crystal, space group, theory, "m*_h,∥c [m_e]", effective mass of holes in the a direction [m_e], "b-axis hole mass m_h,b [m_e]"
SrTb2O4, Pnma, DFT-r2SCAN, 2.9, 3.1, 3.9